{"formula": "Fr₂AmTe₃O₁₂", "sg": "R3̄m", "xc": "r²SCAN", "electron DOS effective mass [m0]": 5.8, "conduction band effective density of states N_c at 300 K [cm⁻³]": 3.5e+20, "CB1–CB2 separation within the CBM spin channel [eV]": 0.02, "valence-band hole effective mass [m0]": 13, "density of states effective mass of holes [m0]": 8.3, "valence band effective density of states N_v at 300 K [cm⁻³]": 6e+20}
{"formula": "CdZn₄Te₅", "sg": "P3m1", "case": "Ag substituting for Cd (Ag_Cd)", "xc": "the study of a defect (r2SCAN+rVV10, along one configuration coordinate)", "defect luminescence FWHM at 300 K [eV]": 0.23, "defect Huang-Rhys factor S": 9.4}